Calculations on monoclinic Nb2CaSr3O9 in P2_1/c with r²SCAN yield a Nb 4d orbital occupancy per atom of 2.6, an occupied Nb 4d band center relative to the valence band maximum of -3.15 eV, an O 2p orbital occupancy per atom of 5.1 and an occupied O 2p band center relative to the valence band maximum of -1.64 eV.
With r²SCAN, we obtain for a (100)-oriented surface of monoclinic ZnNa2B6O11 in C2/c (top layer a half layer of ZnO, then O) an outward relaxation of surface Zn atoms relative to the slab center of -0.02 Å and an outward relaxation of surface O atoms relative to the slab center of 0.17 Å.
Calculations on trigonal Sn2Cu2LaBa in P-3m1 with MACE-MPA-0 (machine-learned potential) yield a Hill shear modulus of 25.45 GPa, a polycrystalline Young's modulus (Hill) of 64.10 GPa, a second-order elastic constant C11 of 101.6 GPa, a second-order elastic constant C12 of 24.00 GPa, a second-order elastic constant C13 of 33.08 GPa and a second-order elastic constant C33 of 44.17 GPa.
With HSE06, we obtain for tetragonal Ga2NiCo in P4/mmm (11% unlike-species pairs, P4/mmm ordering) a calculated band gap of 0.0 eV.